Calculated properties

DFT (LDA) run on tin dioxide (space group R32, #155) finished: unit cell volume (hexagonal axes) = 670.6 Å³, number of formula units Z = 9, volume per atom = 24.84 Å³
PET-OMat-S (machine-learned potential) run on MnNbO3 (space group R-3) finished: conventional cell volume (hexagonal axes) = 364.5 Å³, number of formula units Z = 6
DFT-PBEsol run on CsLuHf₂O₆ (space group Pmm2, #25) finished: unit-cell volume = 147.3 Å³, number of formula units Z = 1
DFT (LDA) run on ordered K₀.₂₅Na₀.₇₅CN (space group Fmm2, #42) finished: cell volume (48 atoms) = 754.4 Å³, volume per atom = 15.72 Å³
SevenNet-0 (machine-learned potential) run on AgPbSeF (space group P4/nmm, #129) finished: unit cell volume (8 atoms) = 168.4 Å³
DFT (LDA) run on hcp Cu (space group P63/mmc) finished: cell volume (2 atoms) = 21.78 Å³
DFT-r2SCAN run on zinc blende cadmium sulfide finished: unit cell volume (Z = 4) = 204.1 Å³, volume per atom = 25.51 Å³
DFT-r2SCAN run on YCuSi₂ (space group Cmcm, #63) finished: cell volume V (Z = 4) = 269.1 Å³
r2SCAN+rVV10 run on Y₂IrZn (space group P4/mmm, #123) finished: volume of the unit cell (Z = 1) = 83.99 Å³
MS-B86bl run on LaPt₄Ag (space group F-43m, #216) finished: conventional cell volume (Z = 4) = 436.6 Å³
r2SCAN+rVV10 run on Mo₃Ti₂S₅Se₅ (space group Cm, #8) finished: cell volume = 608.3 Å³, number of atoms in the cell = 30, volume per atom = 20.28 Å³
SCAN run on In₄Sb₃P (space group P-43m, #215) finished: cell volume V = 258.0 Å³, number of formula units Z = 1, volume per atom = 32.25 Å³
rev-vdW-DF2 run on GeTe (space group Cmcm) finished: unit cell volume (8 atoms) = 247.7 Å³
DFT-PBEsol run on Re₃Ga (space group Fm-3m, #225) finished: conventional cell volume = 230.6 Å³, number of atoms in the cell = 16
DFT-PBEsol run on Cu₂InGaO₄ (space group C2/m, #12) finished: unit-cell volume = 196.9 Å³, number of formula units Z = 2
DFT-r2SCAN run on TlRuO3 (space group R-3c) finished: cell volume V (hexagonal axes, 60 atoms) = 1004 Å³
DFT-HSE06 run on Zr8Cu2FeNi (space group P422) finished: volume of the conventional unit cell = 225.3 Å³, number of formula units Z = 1
r2SCAN+rVV10 run on AcSCl (space group F-43m, #216) finished: cell volume = 347.0 Å³, number of formula units Z = 4, volume per atom = 28.92 Å³
DFT-r2SCAN run on B₄NP₂Sb (space group Pmm2, #25) finished: volume of the conventional unit cell = 92.61 Å³, number of formula units Z = 1, volume per atom = 11.58 Å³
DFT-PBEsol run on ordered InCuHfSe₀.₅S₂.₅ (space group Pm, #6) finished: unit cell volume = 255.4 Å³, number of atoms in the cell = 12
DFT-PBEsol run on LiVPtZn (space group F-43m, #216) finished: volume of the unit cell = 209.9 Å³, number of formula units Z = 4
DFT-r2SCAN run on Zr₃Co₃Zn₃H₂ (space group P-62m, #189) finished: volume of the unit cell = 144.7 Å³, number of formula units Z = 1
DFT-r2SCAN run on ordered ZnSn₀.₅Ge₀.₅P₂ (space group I-4, #82) finished: conventional cell volume (16 atoms) = 339.7 Å³
SevenNet-0 (machine-learned potential) run on Mg₃ZnCdO₅ (space group P2/m, #10) finished: unit-cell volume = 212.2 Å³, number of formula units Z = 2
DFT-PBEsol run on CoIrGa (space group P4/mmm, #123) finished: conventional cell volume (6 atoms) = 75.54 Å³
HSE06+D3 run on silicon diselenide (space group P2₁/c, #14) finished: conventional cell volume (Z = 8) = 684.5 Å³
r2SCAN+rVV10 run on Ag₂GeSe₂S (space group Cmc2₁, #36) finished: unit cell volume (Z = 4) = 573.4 Å³, volume per atom = 23.89 Å³
r2SCAN+D4 run on Ge5Te6 (space group R-3m) finished: unit cell volume (hexagonal axes, 33 atoms) = 910.8 Å³, volume per atom = 27.60 Å³
DFT-r2SCAN run on CaGa2Al (space group Cmcm) finished: unit-cell volume = 321.9 Å³, number of atoms in the cell = 16, volume per atom = 20.12 Å³
DFT-PBEsol run on Ta₂RuNi₅ (space group Cmmm, #65) finished: cell volume (16 atoms) = 197.3 Å³
AM05 run on LaAuZnP₂ (space group P3m1, #156) finished: cell volume V = 101.2 Å³, number of atoms in the cell = 5
r2SCAN+rVV10 run on bismuth telluroiodide (space group Pnma, #62) finished: volume of the conventional unit cell = 448.0 Å³, number of atoms in the cell = 12